DFT results

Crystal, Space group, Case, Theory, Remark, Conduction-band effective mass [m0]
ThCdAsN, "R-3m, no. 166", -, r²SCAN, -, 0.38
Pb2SrS3, "P-3m1, no. 164", -, GGA-PBEsol, -, 0.22
Ba10(PO4)6S, P-3, -, r²SCAN, -, 1.50
KHICl, Pm, -, r2SCAN+rVV10, -, 0.44
LuAg3Cl6, "R-3, no. 148", -, r2SCAN+rVV10, -, 0.37
MgHg2SSe2, "Cmc21, no. 36", -, HISS, -, 0.14
CsBa2Al2F11, "I4/mmm, no. 139", -, r²SCAN, -, 0.61
AcScTeO6, "P312, no. 149", -, r²SCAN, -, 0.57
BaSrAuBi, "F-43m, no. 216", -, DFT-LDA, -, 0.10
LiInNpCl6, P-31c, -, r2SCAN+rVV10, -, 24.00
barium zinc tungstate, "Fm-3m, no. 225", -, r²SCAN, -, 1.60
molybdenum sulfide selenide, "P-6m2, no. 187", -, r2SCAN+rVV10, -, 0.64
CsRb2HTe, "P4/mmm, no. 123", -, r2SCAN+rVV10, -, 0.43
AgBrF3, "P1, no. 1", -, r2SCAN+rVV10, -, 2.30
Bi4SSe3Te2, R3m, -, HSE06+D3(BJ), -, 0.15
K3Sc3US8, "R-3m, no. 166", -, r2SCAN+rVV10, -, 8.60
Li2BaCoO4, "I-42m, no. 121", -, r2SCAN+U, -, 4.10
Na2SrSe2, "P-3m1, no. 164", -, GGA-PBEsol, -, 0.21
aluminum titanate, "Pnnm, no. 58", under 20 GPa pressure, r²SCAN, -, 2.02
Al2BN2P, "Imm2, no. 44", -, GGA-PBEsol, -, 0.32
GaAl4As3Bi2, "R3m, no. 160", -, HSE, doubtful: the gap is so narrow that the bands may be inverted, 0.04
SiSTe, P21/c, -, BEEF-vdW, -, 0.67
BiNpCl6, "R-3, no. 148", -, r2SCAN+rVV10, -, 13.00
Ag3Bi3ZrS8, "R-3m, no. 166", -, r²SCAN, -, 0.31
thallium astatide, "Fm-3m, no. 225", -, HLE17, -, 0.33
NaAcCl4, "I41/amd, no. 141", -, r2SCAN+rVV10, -, 1.00
PbMg2CdTeSSe2, P1, -, r2SCAN+rVV10, -, 0.32
Cs2LiCdBr5, "Cmc21, no. 36", -, r2SCAN+rVV10, -, 0.48
SrZrSi2O7, "P21/c, no. 14", -, r²SCAN, -, 8.10
RbS2IO8, C2/m, -, r²SCAN, -, 2.10
SnSiS4, "I-4, no. 82", -, HSE, doubtful, 0.50
Ca3Si8P14, P21/c, -, r²SCAN, -, 1.00